We ran PBEsol on Lu2O2Te in P-3m1 and found that its atomic volume is 17.4 Å³ per atom.
We ran r²SCAN+rVV10 with HSE06 band edges on scandium on the lithium site in ScLiCs2Cl6 in R-3m (remark: further charges may be stable) and found that its number of unpaired electrons per defect of charge +2 is 0.00 and its number of unpaired electrons per defect of charge +1 is 1.
When AuLiCl2 in I-42d (keeping the LiAgCl2 lattice) is calculated with HSE06, the calculated min. direct gap is 2.529 eV.
We ran r²SCAN+rVV10 on Ti3InSe6 in R-3 and found that its bare Drude plasma energy is 2.18 eV, its lowest principal unscreened plasma frequency is 0.81 eV, its lowest plasmon frequency is 6.79 eV, its solar absorptance of an opaque sample is 63 %, its luminous transmittance of a 10 nm thick film is 58 % and its width of the photon-energy range with hyperbolic dispersion is 0.10 eV.